Calculated properties

Formula & Symmetry & Case & Method & Remark & Result & experimental value \\
\hline
Tl2CuPa2S6 & C2/m & - & r2SCAN+rVV10 & - & volume 28 Å³/atom & - \\
V$_{5}$Al$_{3}$(1 0 0) & I$\bar{4}$m2 & 5.5 Å thick & PET-OMAD-S (machine-learned potential) & - & surface energy 2.2 J/m2 & - \\
Ca$_{2}$FeNbO$_{6}$ & P1 & - & r2SCAN & - & density 4.61 g/cm³; energy above competing phases 15 meV/atom; cohesive energy 6.08 eV/atom & - \\
Cs$_{2}$CuBr$_{3}$ & C2/c & - & r2SCAN+rVV10 & - & mean electron effective mass 0.37 m_e & - \\
gamma-CuBr & F-43m & - & r2SCAN & - & computed least direct gap 0.90 eV & band gap 2.94 eV (cubic, 293 K) \\
ordered Ta$_{0.5}$Nb$_{0.5}$SiAs & P4mm & - & r2SCAN & - & field gradient Vzz (Ta) -13.6 ×10²¹ V/m²; field gradient's asymmetry (Ta) 0.00; quadrupole coupling size (Ta) 1044 MHz; highest NQR line (Ta) 224 MHz; field gradient Vzz (Nb) -4.95 ×10²¹ V/m²; field gradient's asymmetry (Nb) 0.00 & - \\
CaLa$_{3}$Rh$_{8}$ & R3m & - & r2SCAN & - & elastic constant (C11) 212 GPa; elastic constant (C12) 112 GPa; elastic constant (C13) 103 GPa; elastic constant (C33) 222 GPa; elastic constant (C44) 41.1 GPa; elastic constant (C14) -12.3 GPa & - \\
Hg2Pb2SSe3 & P3m1 & - & HSE06 & - & computed smallest direct gap 0.898 eV & - \\
Cs4SeS5 & Cm & - & r2SCAN+D4 & - & mean electronic relative permittivity 3.667; long-wavelength refractive index (mean over directions) 1.915 & - \\
Y$_{2}$CrGaC & P4/mmm & - & r2SCAN with spin–orbit coupling & - & magnetic anisotropy constant -0.35 MJ/m³; magnetic anisotropy energy -0.21 meV per magnetic atom & - \\
MgV$_{3}$O(PO$_{4}$)$_{3}$ & P2$_{1}$ & - & r2SCAN+U & - & net magnetic moment 0.3 μB/atom & - \\
La6Sb3As2Se & C2/m & - & r2SCAN+rVV10 & - & band centre from the Fermi level (filled shells, Se 4p) -4.05 eV & - \\
cubic SrO(100)/tetragonal Ba$_{4}$As$_{2}$O(001) junction, fit 2 & - & - & r2SCAN+rVV10 & - & work of separation 0.517 J/m²; shortest distance across 2.64 Å; interface dipole -0.758 eV & - \\
Cs6GaSb3 & P21/m & - & r2SCAN+rVV10 & - & elastic constant (C46) -0.9 GPa & - \\
BiGa$_{2}$S$_{4}$ & P4/nnc & - & r2SCAN & - & mean Bader basin volume (Bi) 28.4 Å³; mean Bader basin volume (Ga) 12.2 Å³; mean Bader basin volume (S) 29.5 Å³ & - \\
RbNiBr3 & P63/mmc & (21-30) surface, ending in half a plane of Br over Br (out of RbBr), Rb (out of RbBr), half a plane of Br, 2 Ni, 2 Br, RbBr, RbBr, 2 Br and 2 Ni & r2SCAN+U+rVV10 & - & computed gap at face 2.10 eV & - \\
Fr$_{2}$KMn$_{2}$F$_{7}$ & I4/mmm & - & r2SCAN+U & - & mean electron effective mass 0.44 m_e & - \\
ordered Sr$_{0.5}$Ca$_{0.5}$F$_{2}$ & P4/mmm & 600 K & r2SCAN & - & lattice thermal conductivity 2.9 W/(m K); isotopically pure lattice thermal conductivity 2.9 W/(m K); lattice thermal conductivity in 100 nm grains 2.4 W/(m K); lattice thermal diffusivity 1.1 mm²/s; isochoric heat capacity 2.72 MJ/(m³ K); heat capacity weighted anharmonic linewidth percent of frequency 7.8 & - \\
hexagonal TaB$_{2}$(10$\bar{1}$1)/rock-salt MgO(100) junction & - & - & r2SCAN+rVV10 & this method failed a lab check: work of separation & work of separation 0.96 J/m² & - \\
Rb2MnI6 & Fm-3m & - & mTASK & - & largest spin moment on one atom 4.030 μB & - \\
PaFe$_{4}$Ni$_{8}$ & I4/mmm & - & r2SCAN & - & density 9.72 g/cm³; energy above competing phases 37 meV/atom; cohesive energy 4.97 eV/atom; states at Fermi level 0.73 per eV per atom & - \\
CaScAgAu & F$\bar{4}$3m & - & r2SCAN & - & states at the Fermi level per eV per atom of its element (Ca 3d) 0.44; states at the Fermi level per eV per atom of its element (Sc 3d) 1.20; states at the Fermi level per eV per atom of its element (Ag 4d) 0.059; states at the Fermi level per eV per atom of its element (Au 5d) 0.083 & - \\
NaP4N7 & C2/c & - & r2SCAN & - & density 3.08 g/cm³; energy above competing phases -33 meV/atom; cohesive energy 4.62 eV/atom & - \\
Nb$_{2}$V$_{4}$C$_{3}$P$_{3}$ & C2/c & - & r2SCAN & - & resistivity times mean free path along worst axis 16.1 ×10⁻¹⁶ Ω m² & - \\
FeV$_{2}$O$_{6}$ & C2/m & 300 K & r2SCAN+U & - & cubic forces at classical thermal displacements percent of harmonic 15; four phonon percent of heat carrying phonons scattering 8; tunnelling percent of conductivity 10 & - \\
Zr$_{2}$Co$_{2}$Zn & Immm & - & r2SCAN & - & resistivity times mean free path along worst axis 27.9 ×10⁻¹⁶ Ω m² & - \\
Na2HgMnI6 & R3 & - & r2SCAN+U+rVV10 & - & net magnetic moment 0.0 μB/atom & - \\
W2RhPt & Cmmm & - & r2SCAN & - & interband ε2 (0.5 eV) 34; interband ε2 (0.75 eV) 35; interband ε2 (1 eV) 34; interband ε2 (1.25 eV) 36; interband ε2 (1.5 eV) 40; interband ε2 (2 eV) 35 & - \\
BaGa(BO$_{3}$)F$_{2}$ & P6$_{3}$/m & Er dopant on a Ba site, Δμ at the growth limit of lowest defect ΔH$_{f}$ & r2SCAN with HSE06 band edges & - & formation energy with Fermi level in mid gap 1.68 eV & - \\
Li$_{2}$CuNpSe$_{4}$ & P2/m & - & r2SCAN & - & sizes of spin moments (with spin-orbit coupling, Cu) 0.31 μB; sizes of spin moments (with spin-orbit coupling, Np) 2.82 μB; net spin moment (with spin-orbit coupling) 1.95 μB per formula unit & - \\
KYB$_{12}$ & Fm$\bar{3}$m & - & r2SCAN & - & states at the Fermi level 0.046 per eV per atom & - \\
Pb$_{7}$S$_{6}$Se & R$\bar{3}$ & neutral S-site vacancy, 28-atom supercell & HSE06 & - & computed widest gap near the Fermi level 0.576 eV; computed gap between filled and empty levels 0.576 eV & - \\